Simulation summary

We ran DFT-r2SCAN on Hf2ON2 (P1, no. 1) and found that its ⟨q_Bader⟩(Hf) is 2.51 e, its ⟨q_Bader⟩(O) is -1.43 e and its ⟨q_Bader⟩(N) is -1.80 e.

We ran DFT-r2SCAN on SrCuGa2Si (Imm2) and found that its ⟨q_Bader⟩(Sr) is 1.34 e, its ⟨q_Bader⟩(Cu) is -0.26 e, its ⟨q_Bader⟩(Ga) is -0.20 e and its ⟨q_Bader⟩(Si) is -0.68 e.

When LaAsO3 (P21/m, no. 11) is calculated with DFT-r2SCAN, the ⟨q_Bader⟩(La) is 2.23 e, the ⟨q_Bader⟩(As) is 1.70 e and the ⟨q_Bader⟩(O) is -1.31 e.

When Sr2Ag6Sn (P-3m1, no. 164) is calculated with DFT-r2SCAN, the ⟨q_Bader⟩(Sr) is 1.38 e, the ⟨q_Bader⟩(Ag) is -0.39 e and the ⟨q_Bader⟩(Sn) is -0.45 e.

When CoNiB (Fmmm, no. 69) is calculated with DFT-r2SCAN, the ⟨q_Bader⟩(Co) is 0.23 e, the ⟨q_Bader⟩(Ni) is 0.06 e and the ⟨q_Bader⟩(B) is -0.28 e.

We ran DFT-r2SCAN on CaCo3B2 (P6/mmm, no. 191) and found that its ⟨q_Bader⟩(Ca) is 1.28 e, its ⟨q_Bader⟩(Co) is -0.14 e and its ⟨q_Bader⟩(B) is -0.43 e.

We ran DFT-r2SCAN on CaAu5Al (I-4m2) and found that its ⟨q_Bader⟩(Ca) is 1.48 e, its ⟨q_Bader⟩(Au) is -0.64 e and its ⟨q_Bader⟩(Al) is 1.70 e.

We ran DFT-r2SCAN on TlAgMoO5 (C2/c, no. 15) and found that its ⟨q_Bader⟩(Tl) is 1.67 e, its ⟨q_Bader⟩(Ag) is 0.76 e, its ⟨q_Bader⟩(Mo) is 2.71 e and its ⟨q_Bader⟩(O) is -1.03 e.

We ran DFT-r2SCAN on AgZn5Al (C2/c, no. 15) and found that its ⟨q_Bader⟩(Ag) is -0.29 e, its ⟨q_Bader⟩(Zn) is -0.11 e and its ⟨q_Bader⟩(Al) is 0.83 e.